DFT results

At the MEAM (force field) level, Co2Fe3 in C2/m shows a cell volume V (10 atoms) of 115.1 Å³ and a volume per atom of 11.51 Å³.

At the SOGGA level, Y2C electride in R-3m shows a cell volume V (hexagonal axes, Z = 3) of 199.6 Å³.

At the HSE06 level, SrB5C2N2H3 in Cmc21 shows a cell volume V (52 atoms) of 489.8 Å³ and a volume per atom of 9.420 Å³.

At the r²SCAN level, ordered KTa0.5Nb0.5O3 in P4/mmm shows a cell volume V of 127.3 Å³ and a number of atoms in the cell of 10.

According to GGA-PBE, L12 Pt3Fe in Pm-3m (remark: not the ground state) has a cell volume V of 59.72 Å³ and a number of formula units Z of 1.

At the GGA-PBEsol level, LaAgIn2Al in I-4m2 shows a cell volume V of 234.0 Å³ and a number of formula units Z of 2.

According to r²SCAN+U, FeTi4Sn3O16 in C2/m has a cell volume V (Z = 2) of 530.4 Å³.

At the r²SCAN level, ordered Cd0.5Hg0.5Se in P3m1 shows a cell volume V of 117.3 Å³ and a number of atoms in the cell of 4.

According to r²SCAN, HfRuSi in Pnma has a cell volume V (12 atoms) of 188.6 Å³ and a volume per atom of 15.71 Å³.

At the r²SCAN level, ScTi2TaC4 in I4/mmm shows a cell volume V of 174.6 Å³ and a number of formula units Z of 2.

According to r²SCAN, Ca3SiO5 in P4/ncc has a cell volume V (Z = 4) of 475.9 Å³.

At the r²SCAN level, ScLa in P-3m1 shows a cell volume V (4 atoms) of 123.0 Å³.

According to r²SCAN, ZrLiGe in I4/mmm has a cell volume V of 213.8 Å³ and a number of atoms in the cell of 12.

According to r²SCAN, SrBiO2Br in P21/m has a cell volume V (Z = 2) of 231.9 Å³.

According to PBE+D3(BJ), LiAg2 in P6/mmm has a cell volume V of 51.01 Å³ and a number of formula units Z of 1.

At the r²SCAN+rVV10+SOC level, HfScTa4 in F-43m shows a cell volume V of 479.2 Å³ and a number of atoms in the cell of 24.